DFT results

1. ZnAlPSe [R3m]: optPBE-vdW formation energy -0.7 eV atom⁻¹
2. Mg4IrPdIn2 [P-6m2]: LDA electronic DOS in a window of about ±0.2 eV centered on the Fermi energy 0.491 states/eV per atom
3. orthorhombic (H$_3$O)F [Pnma]: r2SCAN+rVV10 m$_e$* 0.54 m_0
4. amorphous Hf54Zr46 oxynitride with 33% N: r2SCAN+rVV10 (remark: a learned potential made the glass) vibrational specific heat (harmonic, T = 500 K) 0.367 kJ/(kg K), vibrational specific heat (harmonic, T = 600 K) 0.380 kJ/(kg K)
5. ZrTiSe4 [P2/m], holes: HSE06 + spin-orbit coupling thermopower at 600 K for a doping level of 1e+18 cm⁻³ 135 uV/K, thermopower at 600 K for a doping level of 1e+19 cm⁻³ 249 uV/K, thermopower at 600 K for a doping level of 1e+20 cm⁻³ 152 uV/K, thermopower at 600 K for a doping level of 1e+21 cm⁻³ 51 uV/K
6. La3ONS2 [C2/m], O vacancy: r2SCAN with HSE06 band edges (remark: further charges may be stable) unpaired electron count at charge +2 0.00, unpaired electron count at charge +1 1
7. tetragonal TiAu$_3$Zn$_2$ [P4/mmm]: r2SCAN mean atoms-in-molecules (AIM) charge on Ti 1.44 e, mean atoms-in-molecules (AIM) charge on Au -0.87 e, mean atoms-in-molecules (AIM) charge on Zn 0.58 e
8. monoclinic Na$_2$SrMg(PO$_4$)$_2$ [C2/c], free holes: r2SCAN + spin-orbit coupling (remark: The holes are so heavy that they may hop rather than move in bands, which the calculation assumes) maximum power factor per unit relaxation time (PF/τ) at 900 K 17 ×10¹⁰ W/(m K² s)